Computed values

[PBE0] alpha-Al2O3 [R-3c], C on Al's site next to Y on Al's site (remark: the host may rearrange around C_Al–Y_Al(+3)): (2+/3+) level relative to the valence band maximum = 0.57 eV
[r²SCAN+rVV10 with HSE06 band edges] LiBaAs [P-6m2, No. 187], Ba on the Li site (Ba_Li): (0/+) level relative to the valence band maximum = 1.22 eV, (0/+) level's depth below the conduction band minimum = 0.01 eV